First-principles data

hexagonal DyZnAl in P6_3/mmc, No. 194
functional: DFT (r2SCAN)
K_0: 77 GPa

MgNi2Ga2 in P-3m1
functional: DFT (r2SCAN)
K_0: 114 GPa

hexagonal Hf6MoSb2 in P-62m, No. 189
functional: DFT (r2SCAN)
K_0: 124 GPa

rhombohedral Zr4BN3 in R-3m, No. 166
functional: DFT (r2SCAN)
K_0: 231 GPa

monoclinic Sr2AgGa2 in C2/m, No. 12
functional: DFT (r2SCAN)
K_0: 26 GPa

hexagonal V6Ge2P in P-62m, No. 189
functional: DFT (r2SCAN)
K_0: 123 GPa

monoclinic Sr5As2P6 in C2/m, No. 12
functional: r²SCAN+rVV10
K_0: 50 GPa

trigonal V4W3Ru2 in P-3m1, No. 164
functional: DFT (r2SCAN)
K_0: 272 GPa

hexagonal BaMo3Se3 in P6_3/m, No. 176
functional: DFT (r2SCAN)
K_0: 60 GPa

trigonal SrTaAsO6 in P312, No. 149
functional: DFT (r2SCAN)
K_0: 112 GPa

PbFCl-type lanthanum fluoroselenide in P4/nmm, No. 129
functional: DFT-PBEsol
K_0: 91 GPa

tetragonal BaIrSn3 in I4mm, No. 107
functional: DFT (r2SCAN)
K_0: 73 GPa

tetragonal CoNiPt4 in P4/mmm, No. 123
functional: DFT (r2SCAN)
K_0: 242 GPa

hexagonal TaMnB in P-62m, No. 189
functional: DFT (r2SCAN)
K_0: 306 GPa

Ca4In2O in I41/amd
functional: DFT (r2SCAN)
K_0: 49 GPa

rhombohedral SrZn3Sb3 in R-3, No. 148
functional: r²SCAN+rVV10
K_0: 38 GPa

orthorhombic CaPtAg in Imma, No. 74
functional: DFT (r2SCAN)
K_0: 102 GPa

Pd2Ag3Au6 in C2/m
functional: DFT (r2SCAN)
K_0: 143 GPa

orthorhombic ordered EuSe0.5Te0.5 in Pmmn, No. 59
functional: PET-OMat-S (machine-learned potential)
K_0: 38 GPa

Sc5Cu in C2/m
functional: DFT (r2SCAN)
K_0: 61 GPa

orthorhombic Tl2Ta3NbO11 in C222_1, No. 20
functional: DFT (r2SCAN)
K_0: 185 GPa

tetragonal Sc5Zn2Sn in I4/mcm, No. 140
functional: DFT (r2SCAN)
K_0: 75 GPa

tetragonal Sc5PdGa4 in P4/mmm, No. 123
functional: hybrid DFT (HSE06)
K_0: 87 GPa

monoclinic lead(II) selenide in Cm, No. 8
functional: r²SCAN+rVV10
K_0: 31 GPa
experimental value: PbSe (Fm-3m): bulk modulus = 48.5 GPa